{"compound": "B6Nb4Ti", "space_group": "Cmmm", "method": "DFT (r2SCAN)", "elastic constant (C44) [GPa]": 229, "elastic constant (C55) [GPa]": 253, "elastic constant (C66) [GPa]": 214}
{"compound": "ZnMg3S3Se", "space_group": "R3m", "method": "revM06", "calculated smallest direct gap [eV]": 4.880}
{"compound": "Al3Co4Ni", "space_group": "P4mm", "system": "+3.38% shear deformation between [001] and [100]", "method": "PBEsol+DMFT", "largest lasting moment of a d shell in the paramagnet [μB]": 1.150, "largest instantaneous moment of a d shell [μB]": 1.708, "mass enhancement of the quasiparticles": 2.934}
{"compound": "AsCaIr", "space_group": "Cmcm", "method": "DFT (r2SCAN)", "remark": "metallic, and in good metals electrons carry most of the heat", "bulk over shear modulus": 1.88, "longitudinal sound speed [km/s]": 4.58, "transverse sound speed [km/s]": 2.55, "mean sound speed [km/s]": 2.84, "Debye temperature [K]": 318, "minimum lattice thermal conductivity [W/(m K)]": 0.76}